First-principles data

Compound & Space group & Theory & Total magnetic moment per formula unit [μB] \\
\hline
K2NiMnS4 & No. 70 & r2SCAN & 0.00 \\